Calculated properties

Calculations on rhombohedral PbZnTiS4 (space group No. 160) with PBE+D3(BJ) yield a cell volume V (hexagonal axes, 21 atoms) of 467.6 Å³ and a volume per atom of 22.27 Å³.
Calculations on AuCrTe2 (space group P-3m1) with PET-OMat-S (machine-learned potential) yield a cell volume V (Z = 1) of 94.82 Å³.
Calculations on 3C-SiC (space group F-43m) with SevenNet-l3i5 (machine-learned potential) yield a cell volume V of 84.03 Å³ and a number of formula units Z of 4.
Calculations on fluorite-type SnO2 (space group No. 225) with optB88-vdW yield a cell volume V of 139.1 Å³, a number of atoms in the cell of 12 and a volume per atom of 11.59 Å³.
With PBEsol+D3, we obtain for MgCdZnO3 (space group P3m1) a cell volume V (6 atoms) of 79.09 Å³ and a volume per atom of 13.18 Å³.
Calculations on HfFe3Co8Ga4 (space group R-3m) with r²SCAN yield a cell volume V (hexagonal axes, Z = 3) of 573.1 Å³.
Calculations on rhombohedral Mg2ScWS6 (space group No. 146) with r²SCAN yield a cell volume V (hexagonal axes, Z = 3) of 592.8 Å³.
Calculations on orthorhombic SrAg2Ta2O7 (space group No. 71) with r²SCAN yield a cell volume V (24 atoms) of 332.9 Å³.